DFT-r2SCAN gives Bi₃ScO₃F₆ (space group R-3, rhombohedral) a volume per atom of 16 Å³/atom.